Compound, Symmetry, Functional, NN Ba–Ga separation [angstrom], NN Ba–Zn separation [angstrom]
Ba3ZnGa2, Cmmm, DFT-r2SCAN, 3.51, 3.53